orthorhombic CsCuO (Cmcm), absolute temperature 300 K by r2SCAN+rVV10 => frequency ω at which the normalized cumulative κL reaches 50% 37 cm-1, frequency ω at which the normalized cumulative κL reaches 90% 219 cm-1
Al2SnTe (I-42d), at 300 K by r2SCAN+rVV10 => frequency ω at which the normalized cumulative κL reaches 50% 38 cm-1, frequency ω at which the normalized cumulative κL reaches 90% 82 cm-1